DFT results

compound & space group & case & theory & result \\
\hline
Ba2TeF2 & I4/mmm & electrons & r2SCAN + spin-orbit coupling & Seebeck coefficient at 900 K and a carrier concentration of 1e+18 cm⁻³ -611 μV/K; Seebeck coefficient at 900 K and a carrier concentration of 1e+19 cm⁻³ -414 μV/K; Seebeck coefficient at 900 K and a carrier concentration of 1e+20 cm⁻³ -226 μV/K; Seebeck coefficient at 900 K and a carrier concentration of 1e+21 cm⁻³ -93 μV/K \\
Ba4CeS6 & R-3c & - & r2SCAN+rVV10 & energy above the convex hull 0.0 meV atom⁻¹; E_coh per atom 5.25 eV/atom; ρ 4.48 g/cm3 \\
Al3Sr2 & Fdd2, orthorhombic & - & r²SCAN & ħω_p (intraband, unscreened) 2.62 eV; lowest of the three principal unscreened plasma energies 1.85 eV; energy of the lowest-lying plasmon 11.30 eV; plasmonic figure of merit −ε′/ε″ at 633 nm 0.41; solar absorptance αs (opaque) 40 %; VLT (10 nm film) 29 % \\
Ir2Eu & Fd-3m, cubic & - & r²SCAN & shear modulus μ 68.1 GPa; modulus of elasticity 182 GPa; Poisson ratio 0.33; ρ 16.1 g/cm3; bulk modulus 183 GPa; universal elastic anisotropy (AU) 0.10 \\